First-principles data

Calculations on AlCuZr4 in P4/mcc with DFT (r2SCAN) yield a C11 of 139 GPa, a C12 of 100 GPa, a C13 of 93.8 GPa, a C33 of 108 GPa, a C44 of 31.3 GPa and a C66 of 16.3 GPa.
Calculations on AgMgBaAs2 in I-4m2 with DFT (r2SCAN) yield a C11 of 98.9 GPa, a C12 of 24.1 GPa, a C13 of 40.1 GPa, a C33 of 52.7 GPa, a C44 of 22.9 GPa and a C66 of 22.6 GPa.
Calculations on In9Ni2Sr in P6/mmm with DFT (r2SCAN) yield a C11 of 84.5 GPa, a C12 of 63.8 GPa, a C13 of 32.6 GPa, a C33 of 93.3 GPa and a C44 of 14.1 GPa.
Calculations on Zn2AuLa8 in C2/m with DFT (r2SCAN) yield a C44 of 18.8 GPa, a C55 of 8.2 GPa, a C66 of 20.1 GPa, a C15 of 1.1 GPa, a C25 of -4.9 GPa and a C35 of 0.2 GPa.
With DFT (r2SCAN), we obtain for Al5CuCoLa in Imm2 a C44 of 56.8 GPa, a C55 of 66.2 GPa and a C66 of 86.6 GPa.
Calculations on Zn6PdBa in P4/mmm with DFT (r2SCAN) (remark: elastically unstable) yield a C11 of 101 GPa, a C12 of 28.0 GPa, a C13 of 51.3 GPa, a C33 of 78.5 GPa, a C44 of -9.2 GPa and a C66 of 2.2 GPa.
Calculations on Mn3Fe2TiP6O24 in P1 with r2SCAN+U yield a C45 of 0.2 GPa, a C46 of -8.7 GPa and a C56 of 0.3 GPa.
Calculations on HfZr2N in Immm with DFT (r2SCAN) yield a C44 of 89.7 GPa, a C55 of 14.8 GPa and a C66 of 78.9 GPa.
Calculations on Al2Se5 in C2/m with r2SCAN+rVV10 yield a C44 of 22.7 GPa, a C55 of 10.1 GPa, a C66 of 8.6 GPa, a C15 of -0.1 GPa, a C25 of -2.3 GPa and a C35 of 6.5 GPa.
With DFT (r2SCAN), we obtain for AuSc2Ge in P2_1/m a C46 of -2.6 GPa.
Calculations on La3As2S in Immm with r2SCAN+rVV10 yield a C44 of 30.3 GPa, a C55 of 77.6 GPa and a C66 of 31.3 GPa.
Calculations on Cu2ZnGeSe2S2 in Fmm2 with DFT (r2SCAN) yield a C11 of 123 GPa, a C12 of 35.3 GPa, a C13 of 60.9 GPa, a C22 of 136 GPa, a C23 of 60.5 GPa and a C33 of 103 GPa.
With DFT (r2SCAN), we obtain for AgPd2Ti in P4/mmm a C11 of 189 GPa, a C12 of 175 GPa, a C13 of 121 GPa, a C33 of 218 GPa, a C44 of 60.4 GPa and a C66 of 96.9 GPa.
With r2SCAN+rVV10, we obtain for C6H6AgClN4O4 in P-1 a C45 of 7.4 GPa, a C46 of 4.4 GPa and a C56 of 3.1 GPa.
With DFT (r2SCAN), we obtain for kalsilite (AlKSiO4) in P6_3 a C11 of 107 GPa, a C12 of 29.3 GPa, a C13 of 32.9 GPa, a C33 of 206 GPa and a C44 of 15.1 GPa.
Calculations on Co3CrP4O16 in Pm with r2SCAN+U yield a C46 of 2.2 GPa.
With DFT (r2SCAN), we obtain for Cu3Ba2NaS5 in C2/m a C46 of 2.1 GPa.
With r2SCAN+rVV10, we obtain for Sr4TeSe3 in P2/c a C11 of 79.6 GPa, a C12 of 21.8 GPa, a C13 of 29.6 GPa, a C22 of 79.3 GPa, a C23 of 29.8 GPa and a C33 of 71.6 GPa.
With DFT (r2SCAN), we obtain for Sr2DyRuO6 in P21/c a C44 of 69.7 GPa, a C55 of 62.1 GPa, a C66 of 96.0 GPa, a C15 of -3.0 GPa, a C25 of 2.7 GPa and a C35 of -1.9 GPa.
With DFT (r2SCAN), we obtain for Ga3In2Sr3 in Cmcm a C44 of 28.9 GPa, a C55 of 36.9 GPa and a C66 of 32.5 GPa.
Calculations on C7H11KO9S in P-1 with r2SCAN+rVV10 yield a C44 of 6.8 GPa, a C55 of 9.9 GPa, a C66 of 6.4 GPa, a C14 of 2.8 GPa, a C15 of -1.6 GPa and a C16 of 0.0 GPa.
Calculations on SrLaFeSnO6 in Pc with r2SCAN+U yield a C46 of 3.7 GPa.
With DFT (r2SCAN), we obtain for Ti3ZrCa4Ge4O20 in P-1 a C11 of 171 GPa, a C12 of 83.5 GPa, a C13 of 61.4 GPa, a C22 of 239 GPa, a C23 of 107 GPa and a C33 of 211 GPa.
Calculations on Ni4BiO8 in R-3 with r2SCAN+U yield a C15 of -2.8 GPa.